Computed values

r2SCAN predicts that Fe14ZnAl (space group P4/mmm) has an E above hull of 13 meV/atom, an E_coh per atom of 4.44 eV/atom, a total DOS at the Fermi energy of 0.59 per eV per atom, a bare Sommerfeld coefficient of 22.2 mJ/(mol K²) and a density ρ of 7.63 g/cm³.

r2SCAN gives BaPdGa4 (space group Pmma) an E above hull of 96 meV/atom, an E_coh per atom of 3.40 eV/atom, a total DOS at the Fermi energy of 0.29 per eV per atom, a bare Sommerfeld coefficient of 4.08 mJ/(mol K²) and a density ρ of 6.67 g/cm³.